At the LDA level, monoclinic CuInCl4 in P2/m shows a volume of the unit cell (6 atoms) of 127.0 Å³.

According to r2SCAN, trigonal Eu2IF3 in P-3m1 has a volume of the unit cell (Z = 1) of 119.0 Å³.

At the LDA level, hexagonal TaSTe in P-6m2 shows a volume of the unit cell (Z = 2) of 126.5 Å³.

According to r2SCAN+rVV10, As3F in P-3 has a volume of the unit cell of 584.6 Å³ and a number of atoms in the cell of 24.

At the HSE06 level, trigonal NbTi2SiC4 in P3m1 shows a volume of the unit cell of 100.5 Å³ and a number of formula units Z of 1.

According to r2SCAN+rVV10, orthorhombic ScNiAl2 in Cmcm has a volume of the unit cell (16 atoms) of 250.9 Å³ and a volume per atom of 15.68 Å³.

According to rSCAN, trigonal SiGe3 in P3m1 has a volume of the unit cell of 88.65 Å³ and a number of formula units Z of 1.

At the PET-MAD-S 1.6+D3(BJ) (machine-learned potential) level, rhombohedral BiSbSe2Te in R3m shows a volume of the unit cell (hexagonal axes, 15 atoms) of 445.9 Å³ and a volume per atom of 29.73 Å³.

According to PBEsol, tetragonal HfZrRu2P2 in P-4m2 has a volume of the unit cell of 103.3 Å³ and a number of atoms in the cell of 6.

According to AM05, monoclinic TiN in Cm has a volume of the unit cell (Z = 4) of 82.51 Å³.

According to r2SCAN+rVV10, monoclinic CH2HgN5 in P21/c has a volume of the unit cell (36 atoms) of 423.4 Å³ and a volume per atom of 11.76 Å³.

At the LDA level, tetragonal InGaAsSb in P4/mmm shows a volume of the unit cell of 89.62 Å³ and a number of formula units Z of 1.

According to SevenNet-l3i5 (machine-learned potential), orthorhombic GeSi2O6 in C222 has a volume of the unit cell of 267.8 Å³ and a number of formula units Z of 2.

At the LDA level, tetragonal Pd3Cu in I4/mmm shows a volume of the unit cell of 107.8 Å³ and a number of atoms in the cell of 8.

According to LAK, Heusler Pd2HfAl in Fm-3m has a volume of the unit cell (16 atoms) of 270.4 Å³.

At the r2SCAN level, orthorhombic ordered Nb0.5Ta0.5W in Immm shows a volume of the unit cell of 134.1 Å³, a number of atoms in the cell of 8 and a volume per atom of 16.76 Å³.

At the PBEsol level, orthorhombic Ba3CaSbTe2Cl in Immm shows a volume of the unit cell (Z = 2) of 606.9 Å³ and a volume per atom of 37.93 Å³.

According to HSEsol, hexagonal YPtAl in P-62m has a volume of the unit cell (Z = 3) of 172.6 Å³.

At the PBEsol level, BaSrZn2SiSn in P3m1 shows a volume of the unit cell of 160.3 Å³, a number of formula units Z of 1 and a volume per atom of 26.72 Å³.

According to PBE+U, trigonal TlNiGaF6 in P-31c has a volume of the unit cell of 247.3 Å³, a number of formula units Z of 2 and a volume per atom of 13.74 Å³.

At the SevenNet-l3i5 (machine-learned potential) level, rhombohedral Si2CGe in R3m shows a volume of the unit cell (hexagonal axes, 12 atoms) of 181.7 Å³ and a volume per atom of 15.15 Å³.

According to r2SCAN, trigonal Be12Sn2O15 in P3m1 has a volume of the unit cell of 234.6 Å³, a number of formula units Z of 1 and a volume per atom of 8.090 Å³.

At the r2SCAN+U level, orthorhombic ordered W0.5Mo0.5O3 in Pca21 shows a volume of the unit cell (32 atoms) of 431.4 Å³ and a volume per atom of 13.48 Å³.

At the LDA level, monoclinic Na2H2OTe in Pm shows a volume of the unit cell (6 atoms) of 104.2 Å³.